DFT results

We ran r2SCAN+U on Br4 Cl2 K2 Pu1 [C2/m] and found that its size of the Br NMR quadrupolar coupling CQ is 72.2 MHz, its maximum bromine nuclear quadrupole resonance (NQR) frequency is 37.1 MHz, its electric field gradient Vzz at Cl is 4.07 ×10²¹ V/m², its quadrupole asymmetry parameter for chlorine is 0.03, its size of the Cl NMR quadrupolar coupling CQ is 8.04 MHz and its maximum chlorine nuclear quadrupole resonance (NQR) frequency is 4.02 MHz.
When Co2NiIr2Al5 [P-1] (C2/m order) is calculated with HSEsol, the calculated band gap is 0.00 eV.
We ran r2SCAN+rVV10 on Br4 Ge1 K2 [Fdd2] and found that its n-type DOS effective mass is 2.6 m_e, its conduction band effective density of states Nc at room temperature is 1e+20 cm^-3, its energy distance from the lowest conduction band to the next is 0.00 eV, its hole effective mass mh* is 9.2 m_e, its valence-band density-of-states effective mass is 13 m_e and its effective density of states for holes at room temperature is 1.1e+21 cm^-3.
When Hf3 O4 [P2/m] is calculated with DFT-r2SCAN, the calculated band gap is 0.00 eV.
We ran DFT-r2SCAN on SrAg2InGa [Imm2] and found that its (ρλ)_max (worst transport axis) is 17.1 ×10⁻¹⁶ Ω m².
We ran r2SCAN shifted to the HSE06 gap on GeOSe [Cc] and found that its E_onset (direct absorption, α = 1/μm) is 3.44 eV, its calculated onset energy in excess of the band gap Eg is 0.64 eV, its E_onset (direct absorption, α = 10/μm) is 3.78 eV, its direct contribution to the absorption coefficient at 589 nm is 0.00 per μm and its ideal solar cell efficiency for a 0.5 μm thick absorber with direct absorption only is 1.2 %.
When Li2PbPaBr8 [P-1] is calculated with r2SCAN+rVV10, the ΔE_hull is 44 meV per atom, the atomization energy per atom is 3.60 eV atom⁻¹, the ρ is 4.73 g/cc and the ΔEf with SOC is -1.483 eV atom⁻¹.
We ran DFT-r2SCAN on MgInSn4 [C2/m] and found that its C46 is -10.6 GPa.
We ran DFT-r2SCAN on Co2 Hf5 Pd1 Zr2 [P4/mbm] and found that its average partial charge on hafnium by Bader partitioning is 0.94 e, its average partial charge on zirconium by Bader partitioning is 0.78 e, its average partial charge on cobalt by Bader partitioning is -2.17 e and its average partial charge on palladium by Bader partitioning is -1.90 e.
We ran r2SCAN+rVV10 on an amorphous solid of 10.0% As, 32.5% Ge, 57.5% Se by atoms (remark: a learned potential made the glass; this method failed its lab check; its conductivities tend to be low) and found that its κAF at 100 K is 0.146 W/m·K, its κAF at 150 K is 0.156 W/m·K, its κAF at 200 K is 0.161 W/m·K, its κAF at 250 K is 0.163 W/m·K, its κAF at 400 K is 0.166 W/m·K and its κAF at 500 K is 0.167 W/m·K.
We ran DFT-r2SCAN on K1 Mn1 S3 U1 [Cmcm] and found that its electric field gradient Vzz at K is -0.39 ×10²¹ V/m², its quadrupole asymmetry parameter for potassium is 0.43, its size of the K NMR quadrupolar coupling CQ is 0.573 MHz, its maximum potassium nuclear quadrupole resonance (NQR) frequency is 0.295 MHz, its electric field gradient Vzz at Mn is -4.85 ×10²¹ V/m² and its quadrupole asymmetry parameter for manganese is 0.06.
When In3 Ru1 [P4_2/mnm] (+1% biaxial strain in the (110) plane) is calculated with DFT-r2SCAN, the lowest optical phonon frequency at Γ (imaginary shown as negative) is 47.02 1/cm.
We ran r2SCAN+rVV10 on Cl5 In1 Sr1 Tl2 [Cmc2_1] and found that its calculated min. direct gap is 3.13 eV and its calculated SOC-corrected band gap is 2.92 eV.
When O24 P6 Ta3 Te1 [R3] is calculated with DFT-r2SCAN, the Δa/a (%) per 1% ΔV/V is 0.22 and the Δc/c0 in percent at a ΔV/V0 of 1% is 0.57.
We ran DFT-r2SCAN on Cr1 Mo3 W4 [P4/mmm] and found that its λ_dip (reflectance) is 620 nm and its dip reflectivity R_dip is 54 %.
We ran DFT-r2SCAN on Cu3 Sc2 Y3 [Immm] and found that its reflectance (λ = 450 nm) is 42 %, its reflectance (λ = 550 nm) is 48 %, its reflectance (λ = 633 nm) is 52 % and its reflectance (λ = 650 nm) is 54 %.
We ran DFT-r2SCAN on GdPtSb [F-43m] (at 300 K) and found that its cubic anharmonic force as a percentage of the harmonic force at classical thermal displacements is 16, its percentage of the inverse lifetime of heat-carrying phonons due to four-phonon collisions is 9 and its percentage of κ_lat carried by phonon coherences is 2.
When Tl2PbMnO6 [R3] is calculated with DFT-r2SCAN, the calculated min. direct gap is 0.92 eV and the calculated SOC-corrected band gap is 0.81 eV.
We ran DFT-r2SCAN on B2 In1 Y2 [P-6m2] and found that its ρ is 5.78 g/cc, its formation energy with respect to competing phases is 127 meV per atom, its atomization energy per atom is 5.12 eV atom⁻¹ and its D(EF) is 0.65 per eV per atom.
We ran DFT-r2SCAN on the (001) surface of La2RhAl4Ge2 [I4/mmm] (ending in La over Ge) and found that its surface energy σ is 0.61 J/m2.
When Pd(111) in contact with C-terminated ζ-Fe2N-structured W2C(110) is calculated with r2SCAN+rVV10, the ideal work of separation is 3.62 J/m2, the effective work of adhesion min(W_sep, 2γ_metal) is 3.62 J/m2 and the interfacial separation is 1.81 Å.
When Ba2 Hf1 N4 Ti1 [P4mm] is calculated with DFT-r2SCAN, the highest electromechanical coupling k² in the thickness-shear mode is 3.9 %, the largest thin-film piezoelectric coefficient e31,f is 1.09 C/m2 and the max. energy harvesting FoM is 6.1 GPa.
We ran DFT-r2SCAN on Al1 Mg2 Pt4 Y1 [R-3m] and found that its modulus of rigidity (G) is 32.9 GPa, its Young modulus is 90.5 GPa, its Poisson's ratio is 0.38, its ρ is 11.5 g/cc, its bulk modulus (K) is 116 GPa and its elastic anisotropy index Aᵁ is 2.1.
We ran DFT-r2SCAN on Cu1 Ir1 Pt6 [I4/mmm] and found that its average volume per atom is 14.7 Å3/atom.